First-principles data

Q: What does r²SCAN give for NdLuO2Br2 (space group P4/nmm)?
A: The volume of the unit cell is 257.9 Å³, the number of formula units Z is 2 and the volume per atom is 21.49 Å³.

Q: What does HSE give for Sc₂TlRbS₄ (space group P-6m2, hexagonal)?
A: The volume of the unit cell (Z = 1) is 190.3 Å³.